{"compound": "AgAsO5Sn", "space_group": "C2/c", "system": "nitrogen dopant on an oxygen site, frac. coords [0.1, 0.21, 0.62], Wyckoff symbol 8f", "method": "DD-RSH-CAM", "transition level above valence band (+1/0) [eV]": 0.20, "transition level below conduction band (+1/0) [eV]": 3.77, "transition level above valence band (0/-1) [eV]": 2.27, "transition level below conduction band (0/-1) [eV]": 1.70}
{"compound": "amorphous TiO2", "system": "Cr on Ti's site, mean over sites", "method": "HSE06", "remark": "this method failed its lab check; a learned potential made the glass; the carrier often lies away from the defect", "transition level above valence band (-1/-2) [eV]": 3.69, "transition level below conduction band (-1/-2) [eV]": 0.55}
{"compound": "BeCu2SiTe4", "space_group": "I-42m", "system": "samarium dopant on a copper site", "method": "r2SCAN+rVV10 with HSE06 band edges", "remark": "further charges may be stable; 4f levels left out", "transition level above valence band (+2/+1) [eV]": 0.23, "transition level below conduction band (+2/+1) [eV]": 0.59, "transition level above valence band (+1/0) [eV]": 0.32, "transition level below conduction band (+1/0) [eV]": 0.50}
{"compound": "baddeleyite-type NOTa", "system": "fluorine dopant on an oxygen site", "method": "DD-RSH-CAM", "transition level above valence band (+1/0) [eV]": 3.37, "transition level below conduction band (+1/0) [eV]": 0.02}
{"compound": "tetradymite-type Bi2Se2Te", "system": "antisite tellurium on the bismuth sublattice", "method": "r2SCAN+rVV10 with HSE06 band edges", "transition level above valence band (+1/-1) [eV]": 0.77, "transition level below conduction band (+1/-1) [eV]": 0.43}
{"compound": "molybdenite (MoS2)", "space_group": "P6_3/mmc", "system": "gold in an interstitial position", "method": "HSE06", "remark": "further charges may be stable", "transition level above valence band (+1/-1) [eV]": 1.34, "transition level below conduction band (+1/-1) [eV]": 0.11}
{"compound": "zinc tantalum nitride Zn2TaN3", "space_group": "Cmc2_1", "system": "hydrogen in an interstitial position", "method": "r2SCAN with HSE06 band edges", "transition level above valence band (+1/-1) [eV]": 2.70, "transition level below conduction band (+1/-1) [eV]": 0.79}
{"compound": "orthorhombic AgInS2", "system": "sulfur vacancy defect, 4a site at (0.09, 0.13, 0.38)", "method": "DD-RSH-CAM", "transition level above valence band (+2/0) [eV]": 0.92, "transition level below conduction band (+2/0) [eV]": 1.19}